Calculated properties

## Al3V4Sc2C3 i-MAX phase
r²SCAN results
Sc 3d partial density of states at the Fermi level per eV per Sc atom: 0.65
V 3d partial density of states at the Fermi level per eV per V atom: 1.20
Al 3p partial density of states at the Fermi level per eV per Al atom: 0.16
C 2p partial density of states at the Fermi level per eV per C atom: 0.071

## MnCuLiO4 in Imma, no. 74
r2SCAN+U results
formation enthalpy: -1.56 eV per atom

## K3Ce3PuSe8 in R-3m
r2SCAN+rVV10 results
unsigned on-site spin magnetic moment (Ce, w/ SOC): 0.84 μ_B
unsigned on-site spin magnetic moment (Pu, w/ SOC): 4.35 μ_B
total spin magnetic moment with spin-orbit coupling: 6.83 μB per formula unit

## Sc5AgS8 in F-43m, no. 216
GW (G0W0@r2SCAN) results
calculated bandgap: 2.84 eV

## 3C-SiC channel with an amorphous Ho0.6Al0.4O1.5 dielectric
dielectric-dependent PBE0 results
remark: a learned potential made the glass; this method failed its lab check; 4f levels left out
calculated energy gap of the insulator: 6.141 eV

## Pt5MnSc6 in Immm, no. 71
r²SCAN results
calculated bandgap: 0.00 eV

## CrB-type SrSi in Cmcm
r²SCAN results
dimensionless electron–phonon coupling (EPC) strength λ: 0.18
partial λ of the lowest three phonon branches relative to λ_tot: 17 %
superconducting transition temperature: 0.00 K
anisotropic superconducting transition temperature: 0.00 K
γ (with electron-phonon mass enhancement): 1.5 mJ/(K² mol of formula units)
N(EF) for both spins: 0.28 per eV per atom

## Al3Co20B6 in Fm-3m, no. 225
r²SCAN results
frequency of the highest phonon mode: 586 cm-1
mean vibrational frequency: 289 cm-1
TD derived from the average phonon frequency: 554 K
largest phonon band gap: 95 cm-1
ZPE: 53.7 meV atom⁻¹
constant-volume specific heat capacity at 298 K: 0.457 J/g·K

## chalcopyrite BeGeP2
r²SCAN results
rate of change of the band gap with pressure: -20.6 meV/GPa
calculated change in band gap per unit volumetric strain: 1.88 eV
calculated change in the smallest direct energy gap per unit volumetric strain: 2.45 eV
modulus of hydrostatic compression: 91.2 GPa

## Hg2Mg2SSe3 in R3m, no. 160, +1.5% strain along the [1-100] axis, no transverse cell relaxation
r²SCAN results
energy difference ΔE with respect to the unstrained lattice: 1.403 meV atom⁻¹
axial stress under uniaxial loading (tensile positive): 1.153 GPa

## Sr2Te2S5 in P-1
r2SCAN+rVV10 results
effective mass of electrons: 0.70 mₑ

## AuBa2P in Fm-3m, no. 225
PBEsol+D3 results
stiffness matrix element C44: 23.22 GPa
ν (Hill average): 0.258
vL (polycrystal): 3.328 km/s
speed of sound (shear waves, polycrystal): 1.900 km/s
Debye temperature from elastic constants: 205.1 K